Calculated properties

When manganese vanadium oxide (MnV3O8) (C2) is calculated with r²SCAN+U, the electron effective mass is 17.00 electron masses. We ran r²SCAN+U on Ca2FePdO6 (C2/m) and found that its elastic constant (C44) is 39.9 GPa, its elastic constant (C55) is 54.8 GPa, its elastic constant (C66) is 25.9 GPa, its elastic constant (C15) is -4.2 GPa, its elastic constant (C25) is 3.8 GPa and its elastic constant (C35) is -27.0 GPa. We ran PET-OMat-S+D3(BJ) (machine-learned potential) on MgB2SeS3 (Cm) ((100)-plane biaxial strain: +0.75%) and found that its lowest optical phonon at the zone centre (negative if imaginary) is 87.53 cm⁻¹. When the V-Mo compound VMo (Cmmm) is calculated with r2SCAN, the magnetic moment is 0.00 μB per atom. When strontium zirconium oxide (Sr6ZrO8) (Fm-3m) is calculated with r²SCAN, harmonic, the top of the phonon spectrum by r2SCAN is 571 cm⁻¹, the lowest phonon among the waves that double the cell (negative if imaginary) by r2SCAN is 69 cm⁻¹, the ratio of the lowest phonon gap's upper edge to its lower (1 if there is no gap) by r2SCAN is 1.08 and the harmonic heat capacity per volume at 298 K by r2SCAN is 2.055 MJ/(m³·K). We ran r²SCAN+rVV10 on Y4SbPSe2 (P2/m) (remark: metallic, and in good metals electrons carry most of the heat) and found that its bulk over shear modulus is 1.59, its longitudinal sound speed is 5.14 km/s, its transverse sound speed is 3.01 km/s, its mean sound speed is 3.34 km/s, its Debye temperature is 340 K and its minimum lattice thermal conductivity is 0.73 W/(m K). We ran r²SCAN+rVV10 on Al substituting for Ti in vanadium titanium oxide (V2Ti2O7) (C2/m) (1 of 6 replaced) and found that its net spin moment of the cell is 11 μB and its largest spin moment on one atom is 1.597 μB. When sodium cerium indium sulfide (Na3Ce2InS6) (C2/m) is calculated with HSE06, the theoretical least direct gap is 2.49 eV. When Ti4MoCu (P4/mmm) is calculated with r2SCAN, the site moments (Mo) is 0.08 μB and the site moments (Cu) is 0.07 μB. When the P213 FeSi(110)/F-43m AlP(110) interface is calculated with r²SCAN+rVV10, the work of separation is 2.09 J/m², the shortest distance across is 2.26 Å and the interface dipole is 0.87 eV. We ran r2SCAN on palladium copper germanide (Pd5CuGe) (C2/c) and found that its permittivity at 633 nm (ε1) is -8.4 and its permittivity at 633 nm (ε2) is 21. When AlOF (Pnma) is calculated with r²SCAN+rVV10, the formation energy is -3.58 eV per atom. When Br substituting for Se in K2GeSe3 (P-1) (Wyckoff position 2i (0.37, 0.81, 0.92)) is calculated with r²SCAN+rVV10 with HSE06 band edges, the emission width at 300 K (hole capture at charge 0) is 0.51 eV. We ran r2SCAN on BaCu4Te3 (Cmcm) and found that its mean Bader charge (Ba) is 1.38 e, its mean Bader charge (Cu) is 0.18 e and its mean Bader charge (Te) is -0.70 e. We ran r2SCAN on Y3MgRhIr2Sn2 (Amm2) and found that its mean interband ε2 from 800 to 2500 nm is 39. We ran r2SCAN on the Pr-Au-In compound PrAu2In4 (Pnma) and found that its interband ε2 (3 eV) is 17 and its interband ε2 (5 eV) is 4.4. We ran r2SCAN on europium niobium vanadium oxide (EuNb2V2O11) (R-3m) and found that its volume is 14.8 Å³ per atom. When CaZrGeO5 (P-1) is calculated with r2SCAN, the volume is 13.3 Å³ per atom. We ran MACE-MPA-0 (machine-learned potential) on the Y-Co-Pd compound Y2CoPd3 (R-3m) and found that its formation energy is -0.63 eV per atom. When a film of F-43m AlAs(110) on Fdd2 Ag2O3(110) is calculated with r²SCAN+rVV10 with HSE06 band edges, the valence offset (film less substrate) is 0.782 eV and the conduction offset (film less substrate) is 1.06 eV. We ran r2SCAN on InZr4Se8 (R-3m) and found that its bulk modulus is 21 GPa. We ran r2SCAN on the Ti-Fe-Sn compound Ti2FeSn3 (Cmmm) (remark: not the ground state; doubtful) and found that its volume is 21.4 Å³ per atom. When an interstitial Cl atom in glassy SrTiO (atomic ratio Sr:Ti:O = 20:20:60) (mean of the individual site values) is calculated with HSE06 (remark: this method failed its lab check; a learned potential made the glass), the effective correlation energy U (charge 0) is -0.79 eV. When ScPd4Au (Cmmm) is calculated with r2SCAN, the volume is 15.9 Å³ per atom. We ran r²SCAN+rVV10 with HSE06 band edges on P6/mmm YGa2(11-20)/P-1 Fe3Al2Si3(001) (remark: this method failed a lab check: a barrier's change between two metals on one substrate) and found that its electron barrier is 0.83 eV and its hole barrier is 0.17 eV. We ran r2SCAN on the Ni-Cu compound NiCu (Pmmn) and found that its log moment slope with log volume is 2.05 and its hydrostatic bulk modulus is 190 GPa. When NaAlP2S6 (Fdd2) is calculated with HSE06, the theoretical least direct gap is 3.78 eV. We ran r2SCAN on the Zr-Ru-Ir compound Zr6Ru5Ir (Immm) and found that its reflectance (450 nm) is 47 %, its reflectance (550 nm) is 47 %, its reflectance (633 nm) is 52 % and its reflectance (650 nm) is 53 %. When β-LiAsSe2 is calculated with HSE06 + spin-orbit coupling, the undoped Seebeck coefficient (best conducting, 600 K) is -648 μV/K, the undoped Seebeck coefficient (best conducting, 900 K) is -490 μV/K, the undoped Seebeck coefficient (second, 600 K) is -30 μV/K, the undoped Seebeck coefficient (second, 900 K) is -134 μV/K, the undoped Seebeck coefficient (third, 600 K) is 611 μV/K and the undoped Seebeck coefficient (third, 900 K) is 393 μV/K. We ran r2SCAN on the Ag-Zn-Ga compound Ag8Zn4Ga (C2/m) and found that its absorption of a small sphere in water (400 to 700 nm) is 17 μm²/μm³ and its absorption of a small sphere in water (700 to 1350 nm) is 1.8 μm²/μm³. We ran r2SCAN on potassium calcium rhenium oxide (KCaReO5) (Cmcm) and found that its density is 4.61 g/cm³ and its cohesive energy is 5.41 eV/atom. When Sc2CS (R3m) is calculated with PBEsol (remark: without LO-TO splitting), the highest zone-center phonon is 539 cm⁻¹.